DFT results

Ti in an interstitial position in a-N-Si (42.9 at.% Si, balance N) (mean over sites) was studied in HSE06 (remark: this method failed its lab check in oxides; a learned potential made the glass), where its defect U_eff, charge state +2 equals 1.18 eV and its defect U_eff, charge state +1 equals 0.14 eV.
Within HSE06, N in an interstitial position in a-O$_{0.6667}$Te$_{0.3333}$ (mean over sites) (remark: this method failed its lab check; a learned potential made the glass) is found to have a defect U_eff, charge state 0 of 0.07 eV, a defect U_eff, charge state -1 of 0.82 eV and a defect U_eff, charge state -2 of -1.59 eV.
Within HSE06, electrons trapped by the film itself in amorphous Si4O5N2 (mean over sites) (remark: this method failed its lab check in oxides; a learned potential made the glass; HSE06 spreads holes too much in silica) is found to have a defect U_eff, charge state -1 of -0.46 eV.
Sb on W's site in amorphous WO3 (mean over sites) was studied in HSE06 (remark: this method failed its lab check; a learned potential made the glass), where its defect U_eff, charge state -2 equals -1.44 eV.